Computed values

| crystal | space group | functional | result |
|---|---|---|---|
| SnKSb | R3̄m | r2SCAN+rVV10 | volume of the unit cell (hexagonal axes) 647.1 Å³; number of atoms in the cell 18 |
| AlWN2 | Imm2 | AM05 | volume of the unit cell (8 atoms) 75.86 Å³ |
| ScY₃O | Pm3̄m | HSEsol | volume of the unit cell 112.4 Å³; number of formula units Z 1 |
| In₄N₃As | Pmm2 | r2SCAN | volume of the unit cell 145.3 Å³; number of atoms in the cell 8 |
| Ga4SbAs3 | P3m1 | r2SCAN | volume of the unit cell 194.3 Å³; number of formula units Z 1; volume per atom 24.28 Å³ |
| Ag4PoSe | Amm2 | r2SCAN | volume of the unit cell (12 atoms) 281.0 Å³ |
| TiZrMg₂O₆ | R3 | rigid-ion Morse (force field) | volume of the unit cell (hexagonal axes) 329.9 Å³; number of formula units Z 3 |
| fergusonite erbium niobate | - | r2SCAN | volume of the unit cell (Z = 4) 288.2 Å³ |